DFT-PBEsol predicts that tetragonal Ca2LaRuSr (P4/mmm) has a volume of the unit cell (5 atoms) of 172.7 Å³.

PET-OMat-S+D3(BJ) (machine-learned potential) predicts that tetragonal lanthanum arsenate (LaAsO4) (I4_1/amd) has a volume of the unit cell (Z = 4) of 361.6 Å³ and a volume per atom of 15.07 Å³.

DFT-PBEsol predicts that monoclinic sodium hydrogen selenide (NaHSe) (C2) has a volume of the unit cell (Z = 4) of 296.5 Å³.

DFT-PBEsol gives LaFeCoP2 (I-4m2) a volume of the unit cell of 153.4 Å³ and a number of atoms in the cell of 10.